DFT results

Nb7S12 (space group C2/m), sheet, 1 layer by PBEsol+DMFT => γel 55.42 mJ/(mol K²)
tetragonal Ru4FeIr4(110) (space group I4/mmm), 11.3 Å slab by PBEsol+DMFT => γel 50.247 mJ/(mol K²)
cubic NbVMo2 (space group Fm-3m) by PBEsol+DMFT => γel 6.440 mJ/(mol K²)
NbIr2 (space group P-1) by PBEsol+DMFT => γel 5.745 mJ/(mol K²)
orthorhombic ScCoC2 (space group Amm2) by PBEsol+DMFT => γel 4.776 mJ/(mol K²)
orthorhombic MoCoGe (space group Pnma), 6 GPa by PBEsol+DMFT => γel 7.503 mJ/(mol K²)
AuNiSb2 (space group P-3m1) by PBEsol+DMFT => γel 4.432 mJ/(mol K²)
orthorhombic NbPd2 (space group Immm) by PBEsol+DMFT => γel 4.461 mJ/(mol K²)